LaGaOSe2 (Pca21) (at 600 kelvin) was studied in r2SCAN meta-GGA, where its lattice thermal conductivity within one 100 nm grain (a) equals 1.9 W/(m K), its lattice thermal conductivity within one 100 nm grain (b) equals 0.78 W/(m K) and its lattice thermal conductivity within one 100 nm grain (c) equals 2.2 W/(m K). Within r2SCAN meta-GGA, IrPTe (P213) (at 600 kelvin) is found to have a frequency below which heat is carried (50%) of 87 cm-1 and a frequency below which heat is carried (90%) of 125 cm-1. LaTiNi2Zn (I-4m2) was studied in OFR2, where its density of states within about 0.2 eV of the Fermi level equals 1.163 states/eV per atom. Within r2SCAN meta-GGA, Mg2AgZn (Pmmm) is found to have a plasma frequency of 7.78 eV, a rms Fermi velocity of 12.2 ×10⁵ m/s, a resistivity times mean free path of 10.3 ×10⁻¹⁶ Ω m², a lowest plasma frequency of 7.72 eV, a highest plasma frequency of 7.85 eV and a resistivity times mean free path along best axis of 10.1 ×10⁻¹⁶ Ω m². Ag3Bi3MnSe8 (R-3m) was studied in r2SCAN+rVV10, where its states at the Fermi level per eV per atom of its element (Ag 4d) equals 0.16, its states at the Fermi level per eV per atom of its element (Bi 6s) equals 0.094, its states at the Fermi level per eV per atom of its element (Bi 6p) equals 0.049, its states at the Fermi level per eV per atom of its element (Mn 3d) equals 0.50 and its states at the Fermi level per eV per atom of its element (Se 4p) equals 0.45. Within r2SCAN meta-GGA, Y6In2C (Fm-3m) is found to have a colour CIELAB (L*) of 73, a colour CIELAB (a*) of 8, a colour CIELAB (b*) of 1 and a colour CIELAB (C*) of 8. the tetragonal CoPt(100)/cubic CdTe(110) contact was studied in r2SCAN+rVV10 with HSE06 band edges (remark: this method failed a lab check: a barrier's change between two metals on one substrate), where its electron barrier equals 0.202 eV and its hole barrier equals 1.09 eV. NaTaN2 (I-42d) was studied in GGA-PBEsol, where its lowest optical phonon at the zone centre (negative if imaginary) equals 133.2 cm⁻¹, its mean electronic relative permittivity equals 5.685, its mean lattice thermal conductivity at 300 K equals 7.755 W/(m K), its lattice thermal conductivity across the c axis at 300 K equals 6.920 W/(m K), its lattice thermal conductivity along the c axis at 300 K equals 9.425 W/(m K) and its mean lattice thermal conductivity at 300 K with a single isotope of each element equals 7.761 W/(m K). ThCo2Si2 (I4/mmm) was studied in GGA-PBEsol, where its largest atomic moment equals 0.46 μB, its magnetisation equals 0.14 T, its size of the spin polarisation at Fermi level equals 34 % and its lead of parallel spins over the best other order equals 7 meV per magnetic atom. Within r2SCAN meta-GGA, CuGeF6 (P21/c) is found to have an elastic constant (C44) of 23.2 GPa, an elastic constant (C55) of 41.9 GPa, an elastic constant (C66) of 29.6 GPa, an elastic constant (C15) of 1.3 GPa, an elastic constant (C25) of 11.9 GPa and an elastic constant (C35) of 21.0 GPa. InAs2Te4 (R-3m) was studied in r2SCAN+rVV10, where its calculated band gap equals 0.00 eV. NaCd2AlS4 (I-42m) was studied in PET-OMat-S+D3(BJ) (machine-learned potential), where its formation energy equals -0.99 eV/atom. Na2Ca3NpO6 (C2/m) was studied in r2SCAN meta-GGA, where its volume equals 13.7 Å³/atom. AgP3S6 (P2/c) was studied in HSE06 hybrid DFT, where its calculated band gap equals 2.53 eV. ZnInON (Pmc21) was studied in r2SCAN meta-GGA, where its static dielectric constant equals 13.2. Ba3Y(BO3)3 (R-3) (at 600 K) was studied in r2SCAN meta-GGA, where its median free path (heat carriers) equals 9.1 nm, its median speed (heat carriers) equals 2.5 km/s and its median lifetime (heat carriers) equals 3.7 ps.